DFT results

| formula | space group | case | method | result |
|---|---|---|---|---|
| tetragonal O₅Pr₂S₂Ti₂ | I4/mmm, tetragonal | at 300 K | r2SCAN meta-GGA | CV 2.14 MJ/(m³ K); third- to second-order force ratio F3/F2 in percent at classical thermal displacements 15 |
| triclinic AgO₂₄P₆Sn₄ | P1̄, triclinic | at 300 K | r2SCAN meta-GGA | CV 2.06 MJ/(m³ K) |
| tetragonal Ca₂O₂₀Si₈Th | I422, tetragonal | at 300 K | r2SCAN meta-GGA | CV 1.97 MJ/(m³ K) |
| NaLa(CO3)2 | Pmc21 | at 300 K | r2SCAN meta-GGA | CV 2.24 MJ/(m³ K) |